First-principles data

Crystal	Space group	System	Method	Remark	Result
Mg₂H₂O₃	#164	-1% uniaxial strain along [11-20]	PET-OMAD-S+D3(BJ) (machine-learned potential)	-	frequency of the lowest Γ-point optical mode (negative values denote imaginary frequencies) 91.41 cm⁻¹
Sr₂NiRu₃Ge₄	#21	-	PBEsol	doubtful: it relaxed to a cell whose proportions differ from the given one's by over 8%	V/N 18.4 A^3/atom
ordered CuAlSe₀.₅S₁.₅	#5	-	r²SCAN	-	shortest Al–S bond length 2.27 angstrom; shortest Cu–S bond length 2.30 angstrom; shortest Al–Se bond length 2.38 angstrom
W2ReS6	Cm	sheet, 2 layers	rev-vdW-DF2	-	cleavage energy 0.43 J/m2